Compound, Symmetry, System, Theory, Remark, Result
La3Pd9PtB2, P-3m1, -, r²SCAN, -, plasma frequency 2.74 eV; root mean square (RMS) electron velocity on the Fermi surface 4.01 ×10⁵ m/s; ρ_0λ product 28.4 ×10⁻¹⁶ Ω m²; lowest plasma frequency ω_p 2.55 eV; largest intraband plasma frequency 3.08 eV; ρ_0λ along the best axis 23.5 ×10⁻¹⁶ Ω m²
I-42d CuInS2(101) on Fm-3m BaO(100), -, -, r2SCAN+rVV10, -, work of separation 0.55 J m-2; shortest interatomic distance across the interface 2.03 angstrom; interfacial dipole shift 1.69 eV
In₂Ga₂BAs₅, I-4m2, -, GGA-PBEsol, -, softest optical mode frequency at q = 0 (negative if unstable) 43.24 cm⁻¹
Sc₄IrZnGa₂, R-3m, -, r²SCAN, -, 11 component of the elastic stiffness tensor in Voigt notation 185 GPa; 12 component of the elastic stiffness tensor in Voigt notation 66.6 GPa; 13 component of the elastic stiffness tensor in Voigt notation 47.5 GPa; 33 component of the elastic stiffness tensor in Voigt notation 215 GPa; 44 component of the elastic stiffness tensor in Voigt notation 43.3 GPa; 14 component of the elastic stiffness tensor in Voigt notation -23.5 GPa
perovskite yttrium chromite, -, -, Boltzmann equation in r2SCAN, -, "coherence fraction κ_C/(κ_P + κ_C) at 300 K from r2SCAN BTE calculations 3.91 %; mean phonon Γ/ω (r2SCAN, 300 K) 1.4 %"
Pt₂NiGe, Fmmm, -, r2SCAN + spin-orbit coupling, "The undoped crystal's own electrons and holes change the coefficient by 10 μV/K or more up to 10²¹ per cm³ at 300 K, up to 10²¹ at 600 K and up to 10²¹ at 900 K, and the second set's often at heavier doping and lower temperature too. Those values, of which some even have their sign reversed, hang on the overlap, and on giving electrons and holes the same relaxation time. HSE06 gives these bands no gap", Seebeck coefficient along a at zero doping and T = 300 K 16 μV/K; Seebeck coefficient along a at zero doping and T = 600 K 3 μV/K; Seebeck coefficient along a at zero doping and T = 900 K -28 μV/K; undoped thermopower at 300 K with ∇T along b 18 μV/K; undoped thermopower at 600 K with ∇T along b 11 μV/K; undoped thermopower at 900 K with ∇T along b -15 μV/K
Ba3Sc2O6, I4/mmm, (001) surface, r2SCAN+rVV10, -, surface EA (semi-local DFT) 1.75 eV; surface semilocal IP 4.11 eV
Cu₃Au₄, I4/mmm, -, r²SCAN, -, 11 component of the elastic stiffness tensor in Voigt notation 157 GPa; 12 component of the elastic stiffness tensor in Voigt notation 152 GPa; 13 component of the elastic stiffness tensor in Voigt notation 152 GPa; 33 component of the elastic stiffness tensor in Voigt notation 162 GPa; 44 component of the elastic stiffness tensor in Voigt notation 58.6 GPa; 66 component of the elastic stiffness tensor in Voigt notation 53.7 GPa
TiPd₇Cu₄, P-3m1, -, MACE-MPA-0 (machine-learned potential), without LO-TO splitting, highest Γ-point phonon frequency 234 cm⁻¹
La₂Au₃Zn₄Ga, P-4m2, -, r²SCAN, -, plasma frequency 4.44 eV; root mean square (RMS) electron velocity on the Fermi surface 4.95 ×10⁵ m/s; ρ_0λ product 13.2 ×10⁻¹⁶ Ω m²; lowest plasma frequency ω_p 2.85 eV; largest intraband plasma frequency 5.05 eV; ρ_0λ along the best axis 10.3 ×10⁻¹⁶ Ω m²
LiTlCl₂, Cmcm, -, r²SCAN, -, longest Tl bond length in the first coordination shell 3.271 angstrom
RbIrWO₆, Imma, -, r²SCAN, -, "unsigned on-site spin magnetic moment (Ir, w/ SOC) 0.53 Bohr magnetons"